DFT results

Q: What does r2SCAN with HSE06 band edges give for a vacancy on the O sublattice in ordered Hf₀.₈₇₅Ti₀.₁₂₅O₂ (P1, #1) (Wyckoff 1a (0.36, 0.12, 0.3), at the chemical potential limit that most favors the defect) (remark: further charges may be stable)?
A: The formation energy with Fermi level at valence band top (charge +2) is -5.07 eV, the formation energy with Fermi level at valence band top (charge +1) is -1.55 eV and the formation energy with Fermi level at valence band top (charge 0) is 2.10 eV.

Task: estimate the DFT-r2SCAN result for Ce2SbON (I-4m2).
Answer: formation energy -2.23 eV/atom

Task: estimate the DFT-r2SCAN result for LaAu₆In (Pmm2, #25).
Answer: interband ε2 (3 eV) 8.2 and interband ε2 (5 eV) 6.5

Q: What does r2SCAN+rVV10 give for the (1 1 -1) face of Ba₂GeAs₂ (P2₁/c, #14) (terminated by As over Ba)?
A: The calculated gap at face is 0.68 eV.

Q: What does DFT-HSE06 give for K₆AuCl₅ (C2/m, #12)?
A: The calculated least direct gap is 4.81 eV, the calculated band gap with spin-orbit coupling is 4.67 eV and the calculated least direct gap with spin-orbit coupling is 4.69 eV.

Q: What does DFT-r2SCAN give for the (11-20) surface of Ga3O3N (R-3m)?
A: The surface energy is 1.77 J/m2.

Task: estimate the DFT-r2SCAN result for ordered Ba₀.₅Sr₀.₅ZrAs₂O₈ (C2/m, #12) (+1.2% [010]/[001] shear strain).
Answer: mean distance to the nearest neighbour 1.800 Å, shortest distance from Sr to its first shell of neighbours 2.648 Å and longest distance from Sr to its first shell of neighbours 2.677 Å

Task: estimate the DFT-r2SCAN result for Zn2Ti3Nb2N4 (R-3m).
Answer: density 6.67 g/cm³, energy above competing phases 95 meV/atom, cohesive energy 5.74 eV/atom and states at Fermi level 0.35 per eV per atom